compound	symmetry	system	method	remark	result
RbKPtP2	Cmcm	-	r2SCAN+rVV10	-	distance to the convex hull 32 meV per atom; E_coh 3.61 eV per atom; crystal density 4.64 g/cm³; formation energy per atom including spin-orbit coupling -0.604 eV per atom
TiPdGe	P-62m	+1% uniaxial strain along [11-20]	DFT (LDA)	-	mean density of states in a window of roughly ±0.2 eV centred on EF 0.539 states/eV per atom
WPt5	P-62m	-	DFT (r2SCAN)	-	plasma energy ħω_p 4.15 eV; RMS Fermi velocity 3.18 ×10⁵ m/s; ρλ 10.0 ×10⁻¹⁶ Ω m²; minimum plasma energy ħω_p 3.34 eV; largest principal plasma frequency 4.50 eV; product of resistivity and electron mean free path along the most favourable axis 8.69 ×10⁻¹⁶ Ω m²
3C-SiC	-	Sn hopping between interstitial positions, net charge +4	DFT (r2SCAN)	this method missed its lab check	barrier to long-range migration in 3D 4.88 eV